DFT results

With r2SCAN+U, we obtain for Na2CaUCl8 in P2/m an E_hull of 32 meV/atom and a density of 2.94 g/cm3.
Calculations on Cs2KAsBr6 in Fm-3m with r2SCAN+rVV10 yield an E_hull of 49 meV/atom, a crystal binding energy relative to isolated atoms of 2.87 eV atom⁻¹ and a density of 3.88 g/cm3.
Calculations on Pb4SnF10 in R-3m with r2SCAN yield an E_hull of 33 meV/atom, a crystal binding energy relative to isolated atoms of 4.05 eV atom⁻¹, a density of 7.35 g/cm3 and a formation enthalpy with spin-orbit coupling of -2.391 eV atom⁻¹.
With r2SCAN, we obtain for lithium dihydrogen phosphite in Pna2_1 an E_hull of 2 meV/atom, a crystal binding energy relative to isolated atoms of 4.36 eV atom⁻¹ and a density of 2.03 g/cm3. Measurements on it find a density of 2.02 g/cm³ (single crystal).
Calculations on HgHfCl6 in R-3 with r2SCAN+rVV10 yield an E_hull of 25 meV/atom, a crystal binding energy relative to isolated atoms of 3.56 eV atom⁻¹, a density of 4.96 g/cm3 and a formation enthalpy with spin-orbit coupling of -1.640 eV atom⁻¹.
With r2SCAN, we obtain for 4H-zinc sulfide an E_hull of 0.0 meV/atom, a crystal binding energy relative to isolated atoms of 3.19 eV atom⁻¹ and a density of 4.13 g/cm3. Measurements on ZnS (hexagonal, P63mc) find a density of 3980 kg/m³ (298 K). Measurements on ZnS (phase not stated) find a cohesive energy of 147 kcal/mol (four-coordinate structure).
Calculations on Rb2Li4Gd4S9 in C2/m with r2SCAN yield an E_hull of 5 meV/atom, a crystal binding energy relative to isolated atoms of 4.66 eV atom⁻¹ and a density of 4.17 g/cm3.
With r2SCAN+U, we obtain for FrEuW2O8 in C2/c an E_hull of 18 meV/atom and a density of 8.42 g/cm3.